Task: estimate the PBEsol result for orthorhombic Rh3Ni5 (Cmmm) (remark: doubtful).
Answer: total magnetic moment 1.81 μB/formula unit